Calculated properties

CaPbTe2 in P4/mmm | r2SCAN | volume of the unit cell (4 atoms) 135.6 Å³
MgZnO2 in P4/nmm | SevenNet-0 (machine-learned potential) | volume of the unit cell 79.36 Å³ | number of formula units Z 2
SnO in P63mc | vdW-DF3-opt2 | volume of the unit cell 138.4 Å³ | number of formula units Z 4 | volume per atom 17.30 Å³
zircon-type LuVO4 in I41/amd | r2SCAN | volume of the unit cell 306.0 Å³ | number of formula units Z 4 | volume per atom 12.75 Å³
UCu2O2Cl4 in I4/m | r2SCAN+D4 | volume of the unit cell (18 atoms) 403.4 Å³
CsAs4N3O6 in P6/mmm | r2SCAN+rVV10 | volume of the unit cell (14 atoms) 237.6 Å³ | volume per atom 16.97 Å³
Ru2PbS6 in P-31m | PBEsol | volume of the unit cell (Z = 1) 164.2 Å³ | volume per atom 18.24 Å³
Al3AgPr in I4mm | PBEsol | volume of the unit cell 200.3 Å³ | number of formula units Z 2 | volume per atom 20.03 Å³